Calculated properties

Calculations on N replacing O in monoclinic Bi1 Lu1 O3 (C2/c) (at (0.08, 0.17, 0.08), Wyckoff 8f, defect E<sub>form</sub> minimized over allowed chemical potentials) with r2SCAN with HSE06 band edges yield a formation energy with Fermi level at valence band top (charge +2) of 0.87 eV, a formation energy with Fermi level at valence band top (charge 0) of 3.81 eV and a formation energy with Fermi level at valence band top (charge -1) of 5.43 eV.
Calculations on S replacing O in coesite (silicon(IV) oxide) (at (0.21, 0.46, 0.98), Wyckoff 8f, defect E<sub>form</sub> minimized over allowed chemical potentials) with r2SCAN with HSE06 band edges (remark: further charges may be stable) yield a formation energy with Fermi level at valence band top (charge +2) of -0.97 eV, a formation energy with Fermi level at valence band top (charge +1) of -0.49 eV and a formation energy with Fermi level at valence band top (charge 0) of 1.22 eV.
Calculations on the Se self-interstitial in monoclinic Cd1 Mg2 Se3 (Cc) (growth conditions giving the lowest defect formation energy) with r2SCAN+rVV10 with HSE06 band edges yield a formation energy with Fermi level at valence band top (charge +2) of 0.47 eV, a formation energy with Fermi level at valence band top (charge +1) of 1.09 eV, a formation energy with Fermi level at valence band top (charge 0) of 1.73 eV, a formation energy with Fermi level at valence band top (charge -1) of 4.46 eV and a formation energy with Fermi level at valence band top (charge -2) of 7.37 eV.
Calculations on O on F's site in AgBi4F13 (I-4) (site 2c at 0 0.5 0.25, in the growth that favours it most) with r2SCAN with HSE06 band edges (remark: further charges may be stable) yield a formation energy with Fermi level at valence band top (charge +1) of 2.17 eV and a formation energy with Fermi level at valence band top (charge -1) of 2.83 eV.